According to DFT-r2SCAN, AlOsFe$_2$ in P4/nmm has a total spin moment per formula unit of 5.09 μB.
According to r2SCAN+rVV10, ZnAg$_2$Cs$_2$As$_2$ in C2/m has a total spin moment per formula unit of 0.00 μB.
According to r2SCAN+rVV10, Pb3Bi2Te6 in Cmcm has a total spin moment per formula unit of 0.00 μB.
At the DFT-HSE06 level, Pr$_3$SbO$_7$ in Cmcm (remark: 4f moments left out) shows a total spin moment per formula unit of 0.00 μB.